DFT results

| crystal | symmetry | theory | result |
|---|---|---|---|
| AgCu2MnSe4 | #121 | HSE06 hybrid DFT | theoretical band gap in one spin channel 3.25 eV |
| Sc2Rh4GaAl | P4/mmm | r2SCAN meta-GGA | unscreened Drude plasma energy 2.91 eV; lowest plasmon excitation energy 15.29 eV; −ε1/ε2 at 633 nm 0.21; solar absorptivity of the opaque material 46 %; luminous transmittance T_lum for a 10 nm thin film 37 %; spectral width of the hyperbolic regime 0.00 eV |